Simulation summary

At the DFT (PBEsol) level, Sc2GeTe (P63/mmc) (under uniaxial strain of +3.6% in the [11-20] direction) shows a volume of 23 Å³/atom.
At the r²SCAN + spin-orbit coupling level, C14H8Cl2N2O (P-1) shows a spin-orbit-induced spin splitting in the valence band of 0.00 meV, a valence-band spin-splitting coefficient α of 0.00 eV Å, a conduction-electron spin splitting of 0.00 meV and a conduction-band spin-splitting coefficient α of 0.00 eV Å.
At the r²SCAN+rVV10 with HSE06 band edges level, P63/mmc GaSe(0001) on Pnma GeSe(100) shows a valence band offset E_v(GaSe) − E_v(GeSe) of -0.610 eV and a conduction band offset E_c(GaSe) − E_c(GeSe) of -0.148 eV.
At the DFT (r2SCAN) level, Ru2AlGe (Fm-3m) shows a volume of 13 Å³/atom.